With r²SCAN, we obtain for Sr2PdPtIn4 (Amm2) a spectral width of the hyperbolic regime of 0.00 eV and an average imaginary part of the interband relative permittivity (800–2500 nm) of 29.

With WC, we obtain for Ba2SrI6 (P-62m) (+0.8% uniaxial strain along [11-20]) a calculated direct band gap of 2.771 eV.